First-principles data

* Zr₂Nb₂Au intermetallic in #139: r2SCAN meta-GGA E_hull 2 meV/atom, cohesion energy 5.80 eV/atom, DOS at the Fermi level 0.83 per eV per atom, Sommerfeld constant without mass enhancement 9.80 mJ/(mol K²), ρ_calc 9.59 g/cm³, SOC-corrected formation energy -0.286 eV/atom
* Mn₃FeB₃C in #6, biaxial ε∥ = +1.6%, (001) plane: PBEsol+DMFT electronic specific-heat coefficient γ 67.504 mJ/(mol K²)
* zirconium copper boride (ZrCuB) in #63: r2SCAN meta-GGA E_hull 37 meV/atom, cohesion energy 5.84 eV/atom, DOS at the Fermi level 0.27 per eV per atom, Sommerfeld constant without mass enhancement 1.89 mJ/(mol K²), ρ_calc 7.16 g/cm³
* Cu₆AgSn intermetallic in #187: r2SCAN meta-GGA E_hull 56 meV/atom, cohesion energy 3.63 eV/atom, DOS at the Fermi level 0.28 per eV per atom, Sommerfeld constant without mass enhancement 5.28 mJ/(mol K²), ρ_calc 9.39 g/cm³, SOC-corrected formation energy 0.056 eV/atom
* Nb₃Ni intermetallic in #223: PBEsol+DMFT electronic specific-heat coefficient γ 11.672 mJ/(mol K²)
* Bi2Mg4O9 in P-3c1: r2SCAN meta-GGA lattice vibrational entropy at 50 K 12 J/(mol K), lattice vibrational entropy at 100 K 51 J/(mol K), lattice vibrational entropy at 200 K 158 J/(mol K), lattice vibrational entropy at 298 K 260 J/(mol K), lattice vibrational entropy at 600 K 484 J/(mol K), lattice vibrational entropy at 1000 K 668 J/(mol K)
* TiPb₂S₃Se₃ in #156: PBEsol+DMFT electronic specific-heat coefficient γ 2.457 mJ/(mol K²)
* Cu₃SiO₄ in #121: r2SCAN meta-GGA E_hull 144 meV/atom, cohesion energy 4.84 eV/atom, DOS at the Fermi level 0.61 per eV per atom, Sommerfeld constant without mass enhancement 11.60 mJ/(mol K²), ρ_calc 5.34 g/cm³